Simulation summary

monoclinic Pu₂CdO₈ in C2/m was studied in r²SCAN, where its distance to the next valence band of its spin equals 0.01 eV.

Within r²SCAN, rhombohedral Zn₂Cd₂NaP₃ in R3̄m (at a temperature of 300 K) is found to have a lattice thermal conductivity (a) of 4.1 W/(m K), a lattice thermal conductivity (b) of 4.1 W/(m K) and a lattice thermal conductivity (c) of 1.1 W/(m K).

Electrons in Mg2TeSe in I-42d was studied in r2SCAN + SOC, where its Seebeck coefficient at 600 K (doping 1e+18 per cm³) equals -396 μV/K, its Seebeck coefficient at 600 K (doping 1e+19 per cm³) equals -214 μV/K and its Seebeck coefficient at 600 K (doping 1e+20 per cm³) equals -122 μV/K.

KLiInF5 in C2/c was studied in r²SCAN, where its hole mass (at 7° from the normal to the bc plane) equals 4.4 m_e and its hole mass (along b) equals 38 m_e.

monoclinic Ga₃Cr₂Nb₄C₃ in C2/c was studied in r²SCAN, where its magnetic moment equals 0.00 μB/atom.

Within r2SCAN+rVV10, rhombohedral LaCsTe₂ in R3̄m is found to have a hole mass (in the ab plane) of 0.60 m_e and a hole mass (along c) of 3.0 m_e.

Within r²SCAN, monoclinic Ga₃Pd₂Sr₄ in C2/m is found to have a states at the Fermi level of 0.47 per eV per atom.

monoclinic CaCu₃P₄O₁₄ in P2₁/c was studied in r²SCAN, where its energy above hull equals 30 meV/atom, its cohesive energy equals 5.13 eV/atom and its density equals 3.90 g/cm³.

Within r²SCAN, the neutral copper vacancy (VCu) (10-fold site) in monoclinic Cu₈Ni₄Y in C2/m (cell size N_atoms = 26) is found to have a mean outward shift of the defect site's first shell of neighbours of -0.012 Å and a largest shift of a host atom of 0.081 Å.

ZrNiAuIn in F-43m was studied in r²SCAN, where its wavelength (dip in reflectance) equals 610 nm and its reflectance (dip in reflectance) equals 41 %.

triclinic C₂₂H₃₄MnN₆O₁₂ in P1̄ was studied in r2SCAN+rVV10 shifted to the HSE06 gap, where its calculated onset above band gap equals 0.03 eV, its onset of direct absorption at 10 per μm equals 5.23 eV, its direct absorption at 589 nm equals 0.00 per μm and its efficiency of an ideal solar cell 0.5 μm thick by direct absorption equals 4.6 %.

monoclinic C₅H₄NO₃PSn in P2₁/c was studied in r2SCAN+rVV10, where its electron mass (at 6° from a) equals 4.5 m_e, its electron mass (along b) equals 8.8 m_e and its electron mass (at 6° from the normal to the ab plane) equals 9.6 m_e.

triclinic V₆CuO₁₅ in P1 was studied in r2SCAN+U, where its magnetisation equals 0.044 T.

open-framework silicon (Si24) was studied in N12-SX, where its calculated band gap equals 1.12 eV. In experiments on Si (Cmcm), the band gap is 1.3 eV (orthorhombic o-Si24 (CAS zeolite type), quasidirect, approximate).

Within r²SCAN, tetragonal Sn₃CoLa in I4mm is found to have a reflectance (450 nm) of 50 %, a reflectance (550 nm) of 53 %, a reflectance (633 nm) of 58 % and a reflectance (650 nm) of 59 %.

orthorhombic MoBiN₃ in Cmcm (biaxial ε∥ = -3%, (001) plane) was studied in r²SCAN, where its calculated smallest direct gap equals 1.220 eV.

Within r2SCAN+rVV10, monoclinic ErNaK₂Br₆ in P2₁/c (remark: 4f levels left out) is found to have an energy above hull of 0.0 meV/atom and a density of 3.93 g/cm³.

Within GGA-PBEsol, L12 Rh₃Zr in Pm3̄m (under biaxial strain of +3.6% in the (111) plane, other dimensions fixed) is found to have a lowest optical phonon at the zone centre (negative if imaginary) of 117.9 cm⁻¹.

Within r²SCAN, tetragonal IrRh₂Fe in I4/mmm is found to have a largest spin moment within a sphere of 3.30 μB.

A substitutional sulfur impurity at the fluorine site (SF) in hexagonal lanthanum fluoride selenide (LaSeF) in P6₃/mmc (at the defect's most favorable μ limit) was studied in r2SCAN with HSE06 band edges, where its formation energy with Fermi level at valence band top (charge +3) equals 0.10 eV, its formation energy with Fermi level at valence band top (charge +2) equals 0.26 eV, its formation energy with Fermi level at valence band top (charge +1) equals 0.60 eV and its formation energy with Fermi level at valence band top (charge -1) equals 3.22 eV.

Within r²SCAN, orthorhombic PtPd₂Co₂ in Immm is found to have a magnetisation of 0.89 T and a spin polarisation at Fermi level of -62 %.

Within the study of doping limits (r2SCAN, against HSE06's band edges), rhombohedral AlCdSbTe in R3m is found to have a n-type doping limit below the conduction-band bottom of 0.27 eV, a p-type doping limit above the valence-band top of 0.26 eV and a lower doping limit of 0.26 eV.

Within r²SCAN, tetragonal AuMgCa in P4/nmm is found to have a states at the Fermi level of 0.55 per eV per atom.

Cs2NbF6 in P-3m1 was studied in r²SCAN, where its largest spin moment within a sphere equals 0.49 μB.